Li6Cl2IBr3 in P1 was studied in PET-OMAD-S (machine-learned potential), where its K$_0$ equals 21 GPa.
Heusler HfPd2Sn in Fm-3m was studied in r2SCAN, where its heat of formation equals -0.72 eV/atom.
Gallium on the silicon site in α-quartz silicon dioxide in #154 was studied in HSE06 (remark: further charges may be stable), where its zero-phonon energy for electron capture at a centre of charge 0 equals 6.38 eV, its lattice relaxation energy for electron capture by the 0 charge state equals 1.55 eV, its average phonon energy for electron capture in charge state 0 equals 83 meV, its lower-bound Huang-Rhys factor for capture of an electron by the defect with charge 0 equals 18.8, its classical activation energy for non-radiative electron capture by a centre of charge 0 equals 3.77 eV and its photoluminescence peak energy for radiative recombination of a conduction-band electron with the defect in charge state 0 equals 4.83 eV.
Cr4GaC2S in P-6m2 was studied in r2SCAN, where its average QTAIM atomic volume of Cr equals 9.2 Å^3, its average QTAIM atomic volume of Ga equals 18.9 Å^3, its average QTAIM atomic volume of C equals 10.7 Å^3 and its average QTAIM atomic volume of S equals 16.7 Å^3.
BaNi6B4 in P-3m1 was studied in r2SCAN, where its R(450 nm) equals 40 %, its R(550 nm) equals 47 %, its R(633 nm) equals 48 % and its R(650 nm) equals 48 %.
Within r2SCAN, orthorhombic magnesium hafnate in #63 is found to have an electron effective mass for density of states calculations of 0.41 m_0, a N$_C$ (300 K) of 6.7e+18 per cm³, an energy of the next conduction band above the lowest one of 0.63 eV, a hole eff. mass of 1.3 m_0, a valence band DOS mass of 1.1 m_0 and a N$_V$ (300 K) of 3e+19 per cm³.
Within r2SCAN, InGa2Al3P6 in Pmm2 is found to have a heat of formation of -0.60 eV/atom.
Within r2SCAN, Mg4Pt15Sn in P4/mmm is found to have a D(E$_F$) of 0.82 per eV per atom.
MnS2 in C2/m was studied in r2SCAN+rVV10, where its hole effective mass along a equals 0.31 m_0, its m$_h$* along b equals 0.59 m_0 and its hole effective mass perpendicular to the ab plane equals 5.7 m_0.
Within r2SCAN, monoclinic AsS$_2$ in #12 is found to have an energy barrier for interlayer sliding of 1.27 meV/Å² and a sliding barrier ΔE$_{slide}$ (larger value if there are two inequivalent gaps) of 1.27 meV/Å².
tetragonal MgCd$_2$Sb$_6$ in #98 (temperature: 600, bands: hse06, carriers: holes, doping: 19) was studied in perturbation theory (r2SCAN), where its electronic contribution to the dielectric constant as entered in AMSET equals 16.9.
Within DD-RSH-CAM, fluorine on the oxygen site in cubic stannic oxide in #205 is found to have a transition level ε(0/+1) measured from the VBM of 3.42 eV and a transition level ε(0/+1) measured down from the CBM of 0.00 eV.